DFT results

Al₃Ag₂Ba (C2/m)
functional: r2SCAN
reflectance (450 nm): 63 %
reflectance (550 nm): 61 %
reflectance (633 nm): 64 %
reflectance (650 nm): 66 %

Rh₂Zr (C2/m)
functional: r2SCAN
reflectance (450 nm): 54 %
reflectance (550 nm): 53 %
reflectance (633 nm): 53 %
reflectance (650 nm): 53 %

Sn₂Nb₃ZrC₂ (P3m1)
functional: r2SCAN
reflectance (450 nm): 47 %
reflectance (550 nm): 45 %
reflectance (633 nm): 48 %
reflectance (650 nm): 50 %

Sc₄NIBr₄ (C2/m)
functional: r²SCAN+rVV10
reflectance (450 nm): 23 %
reflectance (550 nm): 27 %
reflectance (633 nm): 34 %
reflectance (650 nm): 33 %

Al₄Au₂Y₃ (C2/m)
functional: r2SCAN
reflectance (450 nm): 46 %
reflectance (550 nm): 48 %
reflectance (633 nm): 55 %
reflectance (650 nm): 57 %

Zn₁₇ZrY (R3m)
functional: r2SCAN
reflectance (450 nm): 61 %
reflectance (550 nm): 57 %
reflectance (633 nm): 57 %
reflectance (650 nm): 58 %

PtRuCa₂N (P4/mmm)
functional: r2SCAN
reflectance (450 nm): 47 %
reflectance (550 nm): 61 %
reflectance (633 nm): 74 %
reflectance (650 nm): 75 %

In₂FeSc₆ (P6̄2m)
functional: r2SCAN
reflectance (450 nm): 45 %
reflectance (550 nm): 41 %
reflectance (633 nm): 46 %
reflectance (650 nm): 46 %